DFT results

| formula | space group | system | functional | remark | result |
|---|---|---|---|---|---|
| ZnHPO4·H2O | P-1 | - | r2SCAN+rVV10 | - | ratio of bulk modulus to shear modulus 2.43; longitudinal wave speed cL 5.28 km s⁻¹; vt 2.72 km s⁻¹; Debye velocity 3.05 km s⁻¹; Debye characteristic temperature 430 K; κph,min 1.3 W m-1 K-1 |
| orthorhombic NbHfCo₄Si₄ | Cmmm, No. 65 | +2.4% uniaxial strain along [100] | v2-sregTM | - | near-Fermi-level density of states (DOS, window half-width ≈ 0.2 eV) 0.486 states/eV per atom |
| cubic IrNi₇ | Fm3̄m, No. 225 | (110) face, terminated by 4 Ni over Ni₃Ir | r2SCAN | - | work function 4.46 eV |
| trigonal AcZnLiF₆ | P312, No. 149 | - | r2SCAN | - | non-SOC r2SCAN band gap 6.07 eV |
| hexagonal ZnHf₄C₃ | P6₃/mmc, No. 194 | - | r2SCAN | - | volume per atom 14.4 Å^3/atom |
| monoclinic C₅H₅CoN₂S₂ | P2₁/c, No. 14 | - | r2SCAN+rVV10 | - | first-neighbor distance r(C–H) 1.08 angstrom; first-neighbor distance r(N–S) 1.56 angstrom; first-neighbor distance r(Co–N) 1.80 angstrom |
| monoclinic GaSc₄Te₃ | P2/c, No. 13 | - | r2SCAN+rVV10 | - | bulk modulus B0 67 GPa |
| Y0.25Bi0.75VO4 | I41/amd | random alloy | HSE06 | - | energy gap to the conduction band edge at the Γ point 4.20 eV; conduction band edge near k = (0, 0, 0.19) relative to the VBM 4.28 eV |
| RbVF4 | C2/c | - | r2SCAN+U | - | valence band effective density of states Nv at room temperature 4.2e+20 per cm³; energy offset ΔE to the next same-spin valence band 0.03 eV |
| tetragonal GaIn₄Ti₅ | P4/mmm, No. 123 | - | PBEsol | - | bulk modulus B0 113 GPa |
| ferroelectric lithium tantalate | R3c, No. 161 | tantalum-on-lithium antisite (Ta_{Li}), in the growth that favours it most | r2SCAN with HSE06 band edges | further charges may be stable | energy of formation for net charge +4 with the electron chemical potential at the VBM -15.29 eV; energy of formation for net charge +3 with the electron chemical potential at the VBM -10.96 eV; energy of formation for net charge +2 with the electron chemical potential at the VBM -6.63 eV |
| rhombohedral PuRb₆I₈ | R3̄, No. 148 | - | r2SCAN+U | - | opposite-spin valence band edge below the VBM 3.14 eV; energy separation between the spin-up and spin-down conduction band minima 0.11 eV |